Calculated properties

With r²SCAN, we obtain for rhombohedral TiCo2Al2 in R3m, No. 160 (remark: doubtful: it includes the strain energy of another functional's geometry) a formation enthalpy of -0.10 eV per atom. Calculations on monoclinic AgAu4PdSn2 in Pm, No. 6 (ordered Pm structure with 67% unlike-atom pairs) with r²SCAN yield a V/N of 18.8 A^3/atom.